First-principles data

CoLaNiSe₆Y (R3) by WC (remark: doubtful: it includes the strain energy of another functional's geometry) => ΔH_mix relative to La₂CoNiSe₆ (R3̄) and Y₂CoNiSe₆ (R3̄) 10.11 meV atom⁻¹